DFT results

La2O3(0001) (P-3m1)/YVO4(110) (I41/amd) heterostructure by r²SCAN+rVV10 with HSE06 band edges => valence band offset E_v(La2O3) − E_v(YVO4) 1.34 eV, conduction band offset E_c(La2O3) − E_c(YVO4) 2.16 eV